At the PET-OMAD-S (machine-learned potential) level, SiSn (space group P6̄m2, no. 187) shows a unit cell volume (4 atoms) of 107.4 Å³.